DFT results

Ti2NbSn (P42/mmc) / DFT-r2SCAN / cell volume 146.4 Å³ / number of formula units Z 2 / volume per atom 18.30 Å³
ZrV2GaN (Cmcm) / DFT-HSE06 / unit cell volume 266.4 Å³ / number of formula units Z 4
Li2VF6 (P42/mnm) / DFT-HSE06 / conventional cell volume 190.1 Å³ / number of atoms in the cell 18 / volume per atom 10.56 Å³
Be2HgZnSe4 (P3m1) / DFT-r2SCAN / volume of the unit cell 170.9 Å³ / number of formula units Z 1
HgZnSe2 (R3m) / DFT-HSE06 / unit cell volume (hexagonal axes) 314.9 Å³ / number of formula units Z 3
cubic LaGaO3 / DFT-r2SCAN / unit-cell volume 58.51 Å³ / number of atoms in the cell 5 / volume per atom 11.70 Å³
Cu6Pd2BiSb (P-6m2) / DFT (LDA) / unit cell volume (10 atoms) 154.2 Å³
AgBiP2S6 (P-1) / HSE06+D3 / cell volume V (Z = 2) 414.4 Å³
ZrTiPt (P4/nmm) / EAM (force field) / unit cell volume (6 atoms) 113.2 Å³
Li2CoW2O8 (P-1) / r2SCAN+U / volume of the unit cell 135.8 Å³ / number of formula units Z 1
rhombohedral InSe / CHGNet 0.3.0+D3(BJ) (machine-learned potential) / conventional cell volume (hexagonal axes) 349.3 Å³ / number of atoms in the cell 12
Cu2AgIn3 (Cmmm) / DFT-r2SCAN / conventional cell volume (12 atoms) 238.0 Å³
Sc3CuRh2Ga3 (P-62m) / PET-OMAD-S (machine-learned potential) / unit cell volume 144.8 Å³ / number of formula units Z 1
ferruccite (NaBF4) (Cmcm) / PBE+D3(BJ) (remark: doubtful: the cell isn't fully relaxed) / cell volume V (24 atoms) 293.8 Å³ / volume per atom 12.24 Å³
Cd3S2Te (Cmc21) / PET-OMAD-S (machine-learned potential) / unit cell volume 660.8 Å³ / number of atoms in the cell 24 / volume per atom 27.53 Å³
Zr2Ir2FeNiAl2 (P-4m2) / DFT-PBEsol / unit cell volume 117.8 Å³ / number of formula units Z 1
Ba2La5As4S3 (I4/mmm) / DFT-r2SCAN / volume of the unit cell (28 atoms) 840.8 Å³ / volume per atom 30.03 Å³
NbN (P63mc) / DFT-PBEsol / cell volume V (4 atoms) 51.45 Å³ / volume per atom 12.86 Å³
Sn2PbSi5 (Cmm2) / PET-OMat-S (machine-learned potential) / volume of the conventional unit cell (16 atoms) 419.5 Å³
Mo3NiB3 (Cmcm) / DFT-r2SCAN / unit cell volume 286.7 Å³ / number of atoms in the cell 28
LiLuNiSn (F-43m) / LAK / conventional cell volume (Z = 4) 276.1 Å³
Ba2Sc2O5 (Pbam) / r2SCANh / unit cell volume (18 atoms) 280.4 Å³ / volume per atom 15.58 Å³
Ba3LaAs2 (Immm) / DFT-PBEsol / unit cell volume 401.6 Å³ / number of atoms in the cell 12
MoOBr2 (C2/m) / r2SCAN+rVV10 / volume of the unit cell (Z = 4) 343.0 Å³ / volume per atom 21.44 Å³
TiCuPt (P63/mmc) / DFT-r2SCAN / cell volume 87.88 Å³ / number of atoms in the cell 6
HfCuAu (I4mm) / DFT-r2SCAN / cell volume 100.1 Å³ / number of formula units Z 2
Ag2HfSe3 (Imm2) / MACE-MPA-0 (machine-learned potential) / unit cell volume 343.5 Å³ / number of atoms in the cell 12 / volume per atom 28.63 Å³
NbGa3 (I4/mmm) / DFT-PBEsol / unit-cell volume (Z = 2) 123.4 Å³
CoAgCu (P21/m) / EAM (force field) / unit cell volume 82.17 Å³ / number of atoms in the cell 6
Ni7Pd2 (P-62m) / DFT-r2SCAN / cell volume (9 atoms) 106.6 Å³
RaSnF6 (R-3) / DFT-r2SCAN / unit-cell volume (hexagonal axes, Z = 3) 369.5 Å³ / volume per atom 15.39 Å³
Cd2SnO4 (Pbam) / DFT-PBE / cell volume V 184.8 Å³ / number of formula units Z 2